Computed values

ordered NaMgBr1.5Cl1.5 (R3) (compare: mixture) was studied in LDA, where its volume V calculated within the local density approximation (LDA) equals 23.00 Å3/atom and its formation energy in the local density approximation equals -1.753 eV atom⁻¹.
Within LDA, FeTiTe (F-43m) (compare: mixture) is found to have a volume V calculated within the local density approximation (LDA) of 15.90 Å3/atom and a formation energy in the local density approximation of -0.613 eV atom⁻¹.
Within LDA, YGeI (P-3m1) (compare: mixture) is found to have a volume V calculated within the local density approximation (LDA) of 27.57 Å3/atom and a formation energy in the local density approximation of -1.048 eV atom⁻¹.